Simulation summary

Calculations on Sc2GaAlN4 (scandium gallium aluminum nitride) in P4/mmm, #123 ((001) biaxial strain, ε = -1.2%) with HSE06 yield an out-of-plane strain normal to (001) of 0.907 %.
Calculations on RuO2 in P42/mnm (-1% biaxial strain in the (001) plane) with r2SCAN yield an out-of-plane strain normal to (001) of 0.724 %.